Calculated properties

Calculations on tetragonal PbGeAs<sub>2</sub> (space group I-42d) with PBEsol yield a unit-cell volume (Z = 4) of 406.7 Å³. With HSE06, we obtain for orthorhombic HgFeCd<sub>2</sub>Te<sub>4</sub> (space group Pmm2) a unit-cell volume (8 atoms) of 270.9 Å³. With r2SCAN, we obtain for tetragonal PbBaF<sub>4</sub> (space group P4/mmm) a unit-cell volume (6 atoms) of 111.1 Å³ and a volume per atom of 18.51 Å³. Calculations on tetragonal Ni<sub>2</sub>YP<sub>2</sub> (space group P4/nmm) with SevenNet-l3i5 (machine-learned potential) yield a unit-cell volume (Z = 2) of 142.0 Å³.